Computed values

Bi₂HfNi₄Sb₂Zr₂ (I4̄2m, #121) by r2SCAN -> entropy of lattice vibrations at 50 K 36 J/(mol K), entropy of lattice vibrations at 100 K 126 J/(mol K), entropy of lattice vibrations at 200 K 276 J/(mol K), entropy of lattice vibrations at 298 K 377 J/(mol K), entropy of lattice vibrations at 600 K 563 J/(mol K), entropy of lattice vibrations at 1000 K 702 J/(mol K)